monoclinic Cs3PmAc2Te6 in C2/m; r2SCAN+rVV10 (remark: 4f levels left out); energy above hull: 5 meV/atom; density: 5.56 g/cm³; formation energy with spin-orbit coupling: -1.723 eV/atom
BaCaSn in P4/nmm; DFT (r2SCAN); energy above hull: 11 meV/atom; cohesive energy: 3.27 eV/atom; density: 4.20 g/cm³; formation energy with spin-orbit coupling: -0.816 eV/atom
In2WO6 in P212121; DFT (r2SCAN); energy above hull: 15 meV/atom; cohesive energy: 5.35 eV/atom; density: 7.62 g/cm³; formation energy with spin-orbit coupling: -2.035 eV/atom
orthorhombic RbInMo2O8 (rubidium indium molybdate) in Pnma; DFT (r2SCAN); energy above hull: 0.0 meV/atom; cohesive energy: 5.24 eV/atom; density: 4.31 g/cm³
trigonal AcGeRuO6 in P-31c; DFT (r2SCAN); energy above hull: 0.0 meV/atom; cohesive energy: 5.58 eV/atom; density: 6.77 g/cm³; formation energy with spin-orbit coupling: -2.159 eV/atom
orthorhombic BaLaAuO3 in Cmcm; DFT (r2SCAN); energy above hull: 70 meV/atom; cohesive energy: 5.50 eV/atom; density: 7.07 g/cm³; formation energy with spin-orbit coupling: -2.513 eV/atom
ZnMnCl4 in P2/m; r2SCAN+U+rVV10; energy above hull: 13 meV/atom; density: 3.31 g/cm³
monoclinic CuMnAu2O6 in C2/c; r2SCAN+U; energy above hull: 126 meV/atom; density: 8.76 g/cm³; formation energy with spin-orbit coupling: -0.734 eV/atom